Calculated properties

[r2SCAN+rVV10] tetragonal silver aluminum selenide (101) on tetragonal Ba2ZnN2 (110): work per unit area to separate the interface into two free surfaces = 1.59 J/m², minimum interfacial distance = 1.83 Å, interface dipole Δ = 2.80 eV